First-principles data

[PET-OMat-S (machine-learned potential)] Al₅NAs₂Bi₂ (R3m, rhombohedral) (remark: without LO-TO splitting): highest zone-center phonon = 670 cm-1
[HSE06] amorphous O-Al (40 at.% Al, balance O), O vacancy defect (remark: this method failed its lab check; a learned potential made the glass): standard deviation over sites of the transition level above valence band (+2/+1) = 0.45 eV, standard deviation over sites of the transition level above valence band (+1/0) = 0.59 eV, standard deviation over sites of the transition level above valence band (-1/-2) = 0.51 eV, standard deviation over sites of the transition level above valence band (+2/0) = 0.49 eV, standard deviation over sites of the transition level above valence band (0/-2) = 0.32 eV